Calculated properties

## Tl₃Ag₂SbTe₄ (space group C2/m)
r2SCAN, of the electrons alone, at long wavelengths results
refractive index anisotropy (Δn): 0.658
refractive index: 4.304

## Cs₂KSc₃Hf₂S₁₀ (space group Cm)
r2SCAN, of the electrons alone, at long wavelengths results
refractive index anisotropy (Δn): 0.499
refractive index: 2.261

## LuThO₃Br (space group P4/nmm)
r2SCAN, of the electrons alone, at long wavelengths results
refractive index anisotropy (Δn): 0.090
refractive index: 2.071

## Ag₂GeS₃ (space group Cmc2₁)
r2SCAN, of the electrons alone, at long wavelengths results
refractive index anisotropy (Δn): 0.148
refractive index: 2.689

## K3AgCl4 (space group R3m)
r2SCAN, of the electrons alone, at long wavelengths results
refractive index anisotropy (Δn): 0.036
refractive index: 1.593

## K4Po3 (space group P63/mmc)
r2SCAN, of the electrons alone, at long wavelengths results
refractive index anisotropy (Δn): 0.795
refractive index: 2.181

## Hg₂Ge₂O₅ (space group C2/m)
HSE06, of the electrons alone, at long wavelengths results
refractive index anisotropy (Δn): 0.354
refractive index: 1.987

## TlCa2BiTe4 (space group Cmmm)
r2SCAN, of the electrons alone results
refractive index anisotropy (Δn): 0.244
refractive index: 3.814